rev-vdW-DF2 run on Ge₂SbS₂I₃ (space group Cmcm) finished: unit-cell volume (Z = 4) = 895.8 Å³
PET-OMat-S (machine-learned potential) run on cadmium mercury telluride (Cd₄HgTe₅) (space group R3m) finished: volume of the unit cell (hexagonal axes) = 1095 Å³, number of atoms in the cell = 30, volume per atom = 36.50 Å³
HSEsol run on Ag₈CdIn₇Te₈S₇I (space group P1) finished: volume of the conventional unit cell (Z = 1) = 920.0 Å³
LDA run on 2H-WS₂ finished: cell volume = 102.7 Å³, number of formula units Z = 2, volume per atom = 17.12 Å³